Simulation summary

compound & symmetry & system & functional & remark & result \\
\hline
AlCd₂AgTe₄ & I4̄2m, No. 121 & S interstitial (Sᵢ) & r2SCAN+rVV10, against HSE06's band edges & - & acceptor ionization energy ΔEA from the valence band edge 1.65 eV; ionization energy of the deepest defect level, measured from the nearer band edge 0.18 eV \\
cubic BaO (100) with a SiC (100) [F4̄3m] overlayer & - & - & r2SCAN+rVV10 & - & minimum interfacial distance 1.24 Å \\
GaSb/In₀.₆₈₇₅Al₀.₃₁₂₅As₀.₈₇₅Sb₀.₁₂₅ heterojunction on GaSb(001) & - & - & HSE06+SOC & - & band offset CBM(In₀.₆₈₇₅Al₀.₃₁₂₅As₀.₈₇₅Sb₀.₁₂₅) − CBM(GaSb) -0.520 eV; band offset VBM(GaSb) − VBM(In₀.₆₈₇₅Al₀.₃₁₂₅As₀.₈₇₅Sb₀.₁₂₅) 0.519 eV; calculated band gap Eg of GaSb 0.589 eV; calculated band gap Eg of In₀.₆₈₇₅Al₀.₃₁₂₅As₀.₈₇₅Sb₀.₁₂₅ 0.588 eV \\
Ba3Ta2O7 & I4/mmm & - & DFT-r2SCAN & may be too low, without LO-TO splitting & upper limit of the phonon spectrum 697 cm^-1 \\
melt-quenched amorphous Zr₀.₆Y₀.₄O₁.₈ & - & - & r2SCAN+rVV10 & a learned potential made the glass & mean Born effective charge (BEC) on oxygen atoms -2.52 e; mean Born effective charge (BEC) on yttrium atoms 3.88 e; mean Born effective charge (BEC) on zirconium atoms 4.97 e \\
Zn₂CdSe₃ & Cc, No. 9 & - & r2SCAN+SOC & - & intrinsic thermopower at 900 K -573 μV K⁻¹ \\
Ni₃Cu₅ & Cmmm, No. 65 & - & DFT-PBEsol & - & electronic density of states near the Fermi level (within about 0.2 eV) 0.889 states/eV per atom \\
Pt4Ge3Bi2Te3 & R3 & - & r2SCAN+rVV10 & - & net spin moment 0.00 μB/atom \\
ordered Hf₀.₇₅Ti₀.₂₅Bi & Pmmn, No. 59 & neutral antisite Bi on the Ti sublattice (Bi_Ti), 32-atom simulation cell, with respect to the elemental phases & OFR2 & doubtful: it includes the strain energy of another functional's geometry & formation enthalpy 1.52 eV \\
Im-3m Na(110) on R-3m PdCoO2(01-12), fit 2 & - & - & r2SCAN+rVV10 & - & separation work 1.54 J/m^2; minimum interfacial distance 2.31 Å; contact potential difference -2.06 eV \\
MnCoCuO₄ & P4₁22, No. 91 & - & r2SCAN+U & - & in-plane (ab) hole effective mass 3.3 m₀; effective mass of holes in the c direction 3.6 m₀ \\
La3Y2Au3 & Immm & - & DFT-r2SCAN & metallic, and in good metals electrons carry most of the heat & K/μ 2.75; speed of sound (longitudinal) 3.13 km/s; shear-wave speed cs 1.55 km/s; Debye velocity 1.74 km/s; TD 170 K; κL,min 0.37 W/(m K) \\
Ir₂La₄Br & R3̄m, No. 166 & - & r2SCAN+rVV10 & - & real part of the relative permittivity at 633 nm -1.0; ε2 at 633 nm 6.9 \\
HfZrAu & I4mm & (101) surface, ending in Hf over Zr & DFT-r2SCAN & - & vacuum work function 3.30 eV \\
Ba2Nd2Cu2Ti2O11 & P4/mmm & (101) surface, ending in half a plane of Nd over CuO2, from the bulk band edges & DFT-r2SCAN & 4f levels left out & surface EA 3.79 eV \\
CuAl & P6/mmm, No. 191 & - & DFT-PBEsol & - & electronic density of states near the Fermi level (within about 0.2 eV) 0.307 states/eV per atom \\